{"compound": "Nb2Ru", "space_group": "P-3m1, No. 164", "method": "PBEsol+DMFT", "linear specific heat coefficient γ [mJ/(mol K²)]": 3.747}
{"compound": "NbVS4", "space_group": "C2/m", "method": "PBEsol+DMFT", "linear specific heat coefficient γ [mJ/(mol K²)]": 26.808}
{"compound": "Hf3Ta2RuN6", "space_group": "P3m1, No. 156", "method": "PBEsol+DMFT", "linear specific heat coefficient γ [mJ/(mol K²)]": 8.36}
{"compound": "MoWCoNi", "space_group": "P4/mmm, No. 123", "system": "superlattice period 2 + 2", "method": "PBEsol+DMFT", "linear specific heat coefficient γ [mJ/(mol K²)]": 11.404}
{"compound": "Ta4NbW", "space_group": "C2/m, No. 12", "system": "-1.6% equibiaxial strain in (010)", "method": "PBEsol+DMFT", "linear specific heat coefficient γ [mJ/(mol K²)]": 16.848}
{"compound": "Ti2RuFe2IrZn2", "space_group": "P-4m2, No. 115", "method": "PBEsol+DMFT", "linear specific heat coefficient γ [mJ/(mol K²)]": 64.080}
{"compound": "NbCoSe2", "space_group": "P-4m2, No. 115", "system": "+1.2% equibiaxial strain in (001)", "method": "PBEsol+DMFT", "linear specific heat coefficient γ [mJ/(mol K²)]": 13.096}
{"compound": "Ti2V2W3", "space_group": "R-3m, No. 166", "system": "(10-11) facet, t_film = 3.7 Å", "method": "PBEsol+DMFT", "linear specific heat coefficient γ [mJ/(mol K²)]": 32.221}